Within PBEsol+DMFT, Ru2CoPt4Cu (P4/mmm) (-0.5% biaxial strain in the (001) plane) is found to have a γ$_{el}$ of 81.20 mJ/(mol K²).
CoNi2Al2 (I4/mmm) was studied in PBEsol+DMFT, where its γ$_{el}$ equals 7.640 mJ/(mol K²).
WCo7 (Fm-3m) was studied in PBEsol+DMFT, where its γ$_{el}$ equals 67.296 mJ/(mol K²).
Within PBEsol+DMFT, Al$_3$MnSr (Pm-3m, #221) is found to have a γ$_{el}$ of 3.080 mJ/(mol K²).
CoPtSi$_2$Sr$_2$ (P-4m2, #115) was studied in PBEsol+DMFT, where its γ$_{el}$ equals 9.480 mJ/(mol K²).
Experimentally, NTi (Fm-3m) has a Sommerfeld coefficient of 2.5 mJ/(mol K²) (low-temperature specific heat). NTi (R3m, #160) was studied in PBEsol+DMFT, where its γ$_{el}$ equals 1.194 mJ/(mol K²).
Within PBEsol+DMFT, HfMo$_2$N$_2$V (Amm2, #38) is found to have a γ$_{el}$ of 12.084 mJ/(mol K²).
AgCuF$_8$Ti (P3m1, #156) (at 4 GPa) was studied in PBEsol+DMFT, where its γ$_{el}$ equals 36.84 mJ/(mol K²).
Co$_4$GeHf$_5$ (P4/mmm, #123) was studied in PBEsol+DMFT, where its γ$_{el}$ equals 37.68 mJ/(mol K²).
Within PBEsol+DMFT, a (010) slab of MgNi$_2$Zr (Amm2, #38) (5.0 Å thin film) is found to have a γ$_{el}$ of 9.520 mJ/(mol K²).
Al$_2$HfTi (P4/mmm, #123) was studied in PBEsol+DMFT, where its γ$_{el}$ equals 9.676 mJ/(mol K²).
Cd$_5$Sc$_4$Ti (P4/mmm, #123) (biaxially strained by -0.5% in the (110) plane) was studied in PBEsol+DMFT, where its γ$_{el}$ equals 29.45 mJ/(mol K²).
Within PBEsol+DMFT, a (001) slab of Ge$_2$NbSc$_2$Ta (P-4m2, #115) (7.4 Å thin film) is found to have a γ$_{el}$ of 15.252 mJ/(mol K²).
The (100) surface of NiSbAs (Pmn21) (9.3 Å film) was studied in PBEsol+DMFT, where its γ$_{el}$ equals 3.195 mJ/(mol K²).
L10 IrV was studied in PBEsol+DMFT, where its γ$_{el}$ equals 6.620 mJ/(mol K²).
NiP$_2$PdZr$_4$ (Pm, #6) was studied in PBEsol+DMFT, where its γ$_{el}$ equals 12.648 mJ/(mol K²).